Computed values

crystal; symmetry; method; result
CaMg2Au; Cmcm; DFT (r2SCAN); "root-mean-square displacement of Ca along one axis at 0 K 0.057 Å; root-mean-square displacement of Mg along one axis at 0 K 0.062 Å; root-mean-square displacement of Au along one axis at 0 K 0.037 Å"
Ca2OP2Sr2; I4/mmm; DFT (r2SCAN); "root-mean-square displacement of Sr along one axis at 0 K 0.045 Å; root-mean-square displacement of Ca along one axis at 0 K 0.051 Å; root-mean-square displacement of P along one axis at 0 K 0.054 Å; root-mean-square displacement of O along one axis at 0 K 0.060 Å"
OSb2Sr2Zn2; P63/mmc; DFT (r2SCAN); "root-mean-square displacement of Sr along one axis at 0 K 0.045 Å; root-mean-square displacement of Zn along one axis at 0 K 0.046 Å; root-mean-square displacement of Sb along one axis at 0 K 0.038 Å; root-mean-square displacement of O along one axis at 0 K 0.063 Å"
B6O18ScSr6Y; R-3; DFT (r2SCAN); "root-mean-square displacement of Sr along one axis at 0 K 0.041 Å; root-mean-square displacement of Y along one axis at 0 K 0.036 Å; root-mean-square displacement of Sc along one axis at 0 K 0.040 Å; root-mean-square displacement of B along one axis at 0 K 0.053 Å; root-mean-square displacement of O along one axis at 0 K 0.060 Å"
BiCs2Na; P63/mmc; r2SCAN+rVV10; "root-mean-square displacement of Cs along one axis at 0 K 0.053 Å; root-mean-square displacement of Na along one axis at 0 K 0.082 Å; root-mean-square displacement of Bi along one axis at 0 K 0.043 Å"
IrO6ScSr3; R-3c; DFT (r2SCAN); "root-mean-square displacement of Sr along one axis at 0 K 0.038 Å; root-mean-square displacement of Sc along one axis at 0 K 0.039 Å; root-mean-square displacement of Ir along one axis at 0 K 0.025 Å; root-mean-square displacement of O along one axis at 0 K 0.056 Å"
Sc5Te3; P63/mcm; DFT (r2SCAN); "root-mean-square displacement of Sc along one axis at 0 K 0.049 Å; root-mean-square displacement of Te along one axis at 0 K 0.036 Å"
hcp Y; P63/mmc; DFT (r2SCAN); root-mean-square displacement of Y along one axis at 0 K 0.043 Å
FeI2; C2/m; r2SCAN+U+rVV10; "root-mean-square displacement of Fe along one axis at 0 K 0.054 Å; root-mean-square displacement of I along one axis at 0 K 0.044 Å"
Sm2OS2; P21/c; DFT (r2SCAN); "root-mean-square displacement of Sm along one axis at 0 K 0.033 Å; root-mean-square displacement of O along one axis at 0 K 0.054 Å; root-mean-square displacement of S along one axis at 0 K 0.051 Å"
KEr(SO4)2; P21/c; DFT (r2SCAN); "root-mean-square displacement of K along one axis at 0 K 0.067 Å; root-mean-square displacement of Er along one axis at 0 K 0.032 Å; root-mean-square displacement of S along one axis at 0 K 0.041 Å; root-mean-square displacement of O along one axis at 0 K 0.062 Å"
AlGa2Pd2; P-3m1; DFT (r2SCAN); "root-mean-square displacement of Pd along one axis at 0 K 0.037 Å; root-mean-square displacement of Ga along one axis at 0 K 0.044 Å; root-mean-square displacement of Al along one axis at 0 K 0.055 Å"
NiO6RhTa; P42nm; r2SCAN+U; "root-mean-square displacement of Ni along one axis at 0 K 0.038 Å; root-mean-square displacement of Rh along one axis at 0 K 0.030 Å; root-mean-square displacement of Ta along one axis at 0 K 0.031 Å; root-mean-square displacement of O along one axis at 0 K 0.053 Å"
LiSr3OsO6; R-3c; DFT (r2SCAN); "root-mean-square displacement of Li along one axis at 0 K 0.102 Å; root-mean-square displacement of Sr along one axis at 0 K 0.038 Å; root-mean-square displacement of Os along one axis at 0 K 0.026 Å; root-mean-square displacement of O along one axis at 0 K 0.059 Å"
BiMgSbSr2; Cmc21; r2SCAN+rVV10; "root-mean-square displacement of Sr along one axis at 0 K 0.048 Å; root-mean-square displacement of Mg along one axis at 0 K 0.062 Å; root-mean-square displacement of Bi along one axis at 0 K 0.036 Å; root-mean-square displacement of Sb along one axis at 0 K 0.043 Å"
KOTl; C2/m; r2SCAN+rVV10; "root-mean-square displacement of K along one axis at 0 K 0.060 Å; root-mean-square displacement of Tl along one axis at 0 K 0.038 Å; root-mean-square displacement of O along one axis at 0 K 0.066 Å"
GaGeO3; P-31m; DFT (r2SCAN); "root-mean-square displacement of Ga along one axis at 0 K 0.036 Å; root-mean-square displacement of Ge along one axis at 0 K 0.034 Å; root-mean-square displacement of O along one axis at 0 K 0.052 Å"
N3Zr4; C2/m; DFT (r2SCAN); "root-mean-square displacement of Zr along one axis at 0 K 0.032 Å; root-mean-square displacement of N along one axis at 0 K 0.052 Å"
BaS5Sn2; Pccn; r2SCAN+rVV10; "root-mean-square displacement of Ba along one axis at 0 K 0.043 Å; root-mean-square displacement of Sn along one axis at 0 K 0.039 Å; root-mean-square displacement of S along one axis at 0 K 0.055 Å"
Pr3Au3Sb4; I-43d; r2SCAN+rVV10; "root-mean-square displacement of Pr along one axis at 0 K 0.036 Å; root-mean-square displacement of Au along one axis at 0 K 0.035 Å; root-mean-square displacement of Sb along one axis at 0 K 0.036 Å"
BaFeKO3; Cmce; r2SCAN+U; "root-mean-square displacement of K along one axis at 0 K 0.064 Å; root-mean-square displacement of Ba along one axis at 0 K 0.039 Å; root-mean-square displacement of Fe along one axis at 0 K 0.041 Å; root-mean-square displacement of O along one axis at 0 K 0.068 Å"
As2FeInO8; I-4m2; r2SCAN+U; "root-mean-square displacement of Fe along one axis at 0 K 0.044 Å; root-mean-square displacement of In along one axis at 0 K 0.033 Å; root-mean-square displacement of As along one axis at 0 K 0.034 Å; root-mean-square displacement of O along one axis at 0 K 0.059 Å"
α-AgS2Sb; C2/c; DFT (r2SCAN); "root-mean-square displacement of Ag along one axis at 0 K 0.058 Å; root-mean-square displacement of Sb along one axis at 0 K 0.045 Å; root-mean-square displacement of S along one axis at 0 K 0.058 Å"
InMn2O6Ta; R3; r2SCAN+U; "root-mean-square displacement of Mn along one axis at 0 K 0.044 Å; root-mean-square displacement of In along one axis at 0 K 0.032 Å; root-mean-square displacement of Ta along one axis at 0 K 0.027 Å; root-mean-square displacement of O along one axis at 0 K 0.056 Å"